Computed values

Formula	Space group	System	Theory	Remark	Result
Cu2MgO4	I4_1/a	-	r2SCAN+SOC	The undoped crystal's own electrons and holes change the coefficient by 10 μV/K or more up to 10¹⁸ per cm³ at 600 K and up to 10¹⁹ at 900 K, and the second set's often at heavier doping and lower temperature too. Those values, of which some even have their sign reversed, hang on the gap, and on giving electrons and holes the same relaxation time. r2SCAN usually makes a gap too narrow; The holes are so heavy that they may hop rather than move in bands, which the calculation assumes	Seebeck coefficient S (undoped, DOS scattering, 600 K) -782 uV/K; Seebeck coefficient S (undoped, DOS scattering, 900 K) -535 uV/K
Rb2Na3ReO6	C2/m	Re vacancy defect (Vac_Re)	r2SCAN with HSE06 band edges	further charges may be stable	number of unpaired electrons per defect of charge +2 1; number of unpaired electrons per defect of charge +1 0.00; number of unpaired electrons per defect of charge -1 0.00; number of unpaired electrons per defect of charge -2 1
C8H9CuF8N4Sb	P4/nmm	-	r2SCAN+rVV10	-	carbon 2p occupation number per atom 2.4; mean energy of the filled carbon 2p states measured from the valence band edge -5.51 eV; nitrogen 2p occupation number per atom 3.2; mean energy of the filled nitrogen 2p states measured from the valence band edge -5.25 eV; hydrogen 1s occupation number per atom 0.6; mean energy of the filled hydrogen 1s states measured from the valence band edge -6.47 eV
BaCuScSe3	Cmcm	-	DFT-r2SCAN	-	elastic modulus c44 19.9 GPa; elastic modulus c55 32.1 GPa; elastic modulus c66 41.9 GPa